When YRh₂Sn (Fm-3m) is calculated with r2SCAN, the interband contribution to ε2 at 0.5 eV is 14, the interband contribution to ε2 at 0.75 eV is 11, the interband contribution to ε2 at 1 eV is 14, the interband contribution to ε2 at 1.25 eV is 21, the interband contribution to ε2 at 1.5 eV is 27 and the interband contribution to ε2 at 2 eV is 12.

When Ba₂LaMg₉ (R-3m) is calculated with r2SCAN, the interband contribution to ε2 at 0.5 eV is 95, the interband contribution to ε2 at 0.75 eV is 55, the interband contribution to ε2 at 1 eV is 39, the interband contribution to ε2 at 1.25 eV is 22, the interband contribution to ε2 at 1.5 eV is 19 and the interband contribution to ε2 at 2 eV is 11.

When Mo₂MnB₂ (Immm) is calculated with r2SCAN, the interband contribution to ε2 at 0.5 eV is 58, the interband contribution to ε2 at 0.75 eV is 45, the interband contribution to ε2 at 1 eV is 34, the interband contribution to ε2 at 1.25 eV is 30, the interband contribution to ε2 at 1.5 eV is 32 and the interband contribution to ε2 at 2 eV is 25.

When C36 MgNi₂ is calculated with r2SCAN, the interband contribution to ε2 at 0.5 eV is 126, the interband contribution to ε2 at 0.75 eV is 63, the interband contribution to ε2 at 1 eV is 40, the interband contribution to ε2 at 1.25 eV is 33, the interband contribution to ε2 at 1.5 eV is 26 and the interband contribution to ε2 at 2 eV is 17.

We ran r2SCAN on LaMgSn (P6₃/mmc) and found that its interband contribution to ε2 at 3 eV is 16 and its interband contribution to ε2 at 5 eV is 8.5.

When Mg₂Rh₃In₃ (Immm) is calculated with r2SCAN, the interband contribution to ε2 at 3 eV is 9.8 and the interband contribution to ε2 at 5 eV is 8.3.

When Y₈BTe₄Se₃ (R-3m) is calculated with r²SCAN+rVV10, the interband contribution to ε2 at 0.5 eV is 37, the interband contribution to ε2 at 0.75 eV is 20, the interband contribution to ε2 at 1 eV is 13, the interband contribution to ε2 at 1.25 eV is 8.7, the interband contribution to ε2 at 1.5 eV is 11 and the interband contribution to ε2 at 2 eV is 6.5.

We ran r2SCAN on Y₄Au₂In₅ (P2/m) and found that its interband contribution to ε2 at 0.5 eV is 67, its interband contribution to ε2 at 0.75 eV is 46, its interband contribution to ε2 at 1 eV is 35, its interband contribution to ε2 at 1.25 eV is 24, its interband contribution to ε2 at 1.5 eV is 18 and its interband contribution to ε2 at 2 eV is 17.

When La₂Pd₅Zn (I4mm) is calculated with r2SCAN, the interband contribution to ε2 at 3 eV is 12 and the interband contribution to ε2 at 5 eV is 9.1.

We ran r2SCAN on Nd₅Ge₃C (P6₃/mcm) and found that its interband contribution to ε2 at 0.5 eV is 31, its interband contribution to ε2 at 0.75 eV is 26, its interband contribution to ε2 at 1 eV is 27, its interband contribution to ε2 at 1.25 eV is 17, its interband contribution to ε2 at 1.5 eV is 17 and its interband contribution to ε2 at 2 eV is 15.

When Na₃Cd₂IrO₆ (C2/m) is calculated with r2SCAN, the interband contribution to ε2 at 0.5 eV is 21, the interband contribution to ε2 at 0.75 eV is 3.6, the interband contribution to ε2 at 1 eV is 0.55, the interband contribution to ε2 at 1.25 eV is 1.4, the interband contribution to ε2 at 1.5 eV is 1.4 and the interband contribution to ε2 at 2 eV is 1.3.

When La2AgAl4Si3 (P-4m2) is calculated with r2SCAN, the interband contribution to ε2 at 3 eV is 18 and the interband contribution to ε2 at 5 eV is 7.2.

When Pd₇InS₂ (I4/mmm) is calculated with r2SCAN, the interband contribution to ε2 at 3 eV is 10 and the interband contribution to ε2 at 5 eV is 5.1.

We ran r2SCAN on Ca₈AgSn₂ (C2/m) and found that its interband contribution to ε2 at 0.5 eV is 34, its interband contribution to ε2 at 0.75 eV is 30, its interband contribution to ε2 at 1 eV is 27, its interband contribution to ε2 at 1.25 eV is 22, its interband contribution to ε2 at 1.5 eV is 15 and its interband contribution to ε2 at 2 eV is 13.

We ran r2SCAN on Ba2PtAuAl4 (Amm2) and found that its interband contribution to ε2 at 3 eV is 8.2 and its interband contribution to ε2 at 5 eV is 5.9.

When Sr₂Pd₄AsP₃ (P-4m2) is calculated with r2SCAN, the interband contribution to ε2 at 0.5 eV is 73, the interband contribution to ε2 at 0.75 eV is 45, the interband contribution to ε2 at 1 eV is 29, the interband contribution to ε2 at 1.25 eV is 30, the interband contribution to ε2 at 1.5 eV is 19 and the interband contribution to ε2 at 2 eV is 8.3.